First-principles data

Q: What does the study of a defect (r2SCAN, against HSE06's band edges) give for a N_i center in La3Al5O12 garnet?
A: The ΔEf of the defect at midgap under optimal growth conditions for its formation is 5.79 eV and the ΔEf of the interstitial (EF at mid-gap, μ of the pure element) is 4.76 eV.

Task: estimate the the study of a defect (r2SCAN, against HSE06's band edges) result for As on Se's site in PbDyCuSe3 (Pnma).
Answer: ΔEf of the defect at midgap under optimal growth conditions for its formation 0.64 eV

Q: What does the study of a defect (r2SCAN, against HSE06's band edges) give for a Hg_Ga center in ordered Ga0.5Al0.5Sb (R3m, rhombohedral)?
A: The ΔEf of the defect at midgap under optimal growth conditions for its formation is 0.43 eV and the mid-gap defect formation energy minimised over sites and allowed chemical potentials is 0.43 eV.

Q: What does the study of a defect (r2SCAN, against HSE06's band edges, with one trapped carrier's self-interaction removed) give for B on Si's site in SiO2 (P6222)?
A: The ΔEf of the defect at midgap under optimal growth conditions for its formation is 0.92 eV.